HfGeF8 (C2/c); PET-MAD, harmonic, on a structure that the potential relaxed and DFT didn't; frequency of the softest zone-centre optic mode with a machine-learning interatomic potential (negative when imaginary) -38 cm^-1; highest Γ-point phonon frequency without LO-TO splitting (machine-learning potential) 764 cm^-1; lowest cell-doubling zone-boundary phonon frequency (MLIP, imaginary modes shown as negative) -30 cm^-1; frequency of the most unstable phonon mode with a machine-learned interatomic potential (negative, or 0 if all modes are stable) -38 cm^-1; upper limit of the phonon spectrum predicted by an ML potential 778 cm^-1